DFT results

VFe5Ni6 (C2/m); r2SCAN meta-GGA; volume of the conventional unit cell (24 atoms) 270.2 Å³
C5H3NCl4 (P1); r2SCAN+D4; cell volume V (13 atoms) 218.8 Å³; volume per atom 16.83 Å³